Computed values

Calculations on an O dopant on an As site (O_As) in tetragonal SrZnAsF (P4/nmm, no. 129) with r2SCAN with HSE06 band edges (remark: further charges may be stable) yield a 0–0 transition energy for hole capture starting from charge state -1 of 0.95 eV and a classical activation energy for non-radiative capture of a hole by the defect with charge -1 of 0.06 eV.

Calculations on praseodymium ruthenate pyrochlore with r2SCAN yield a nearest-neighbour Ru–O distance of 2.02 Å and a nearest-neighbour Pr–O distance of 2.26 Å.

Calculations on tetragonal ordered Zr₀.₂₅Ti₀.₇₅Zn (P4mm, no. 99) with PET-MAD-S 1.6 (machine-learned potential) yield an elastic modulus C44 of 70.70 GPa, a ν (Hill average) of 0.275, a longitudinal wave speed c_L in a polycrystal of 4.973 km/s, an aggregate shear-wave velocity V_S of 2.769 km/s and a θ_D from elastic constants of 361.8 K.

With r2SCAN+rVV10, we obtain for rhombohedral RbNaCa₂Cl₆ (R3, no. 146) an electron effective mass of 0.46 m_0.